| Formula | Space group | Functional | Calculated band gap in one spin channel [eV] |
|---|---|---|---|
| tetragonal NaAu$_2$O$_4$ | #88 | HSE | 3.57 |
| monoclinic Cu$_3$Mn$_4$S$_8$ | #8 | HSE | 2.21 |
| rhombohedral K$_4$NaPa$_3$S$_8$ | #166 | HSE | 3.53 |
| cubic TiCoPtAl | #216 | HSE | 1.26 |
| Cu3GeCl2F6 | C2/m | HSE | 3.48 |
| rhombohedral Ag$_7$PdF$_{12}$ | #148 | HSE | 1.66 |
| cubic NaHg$_3$F$_8$ | #221 | HSE | 4.00 |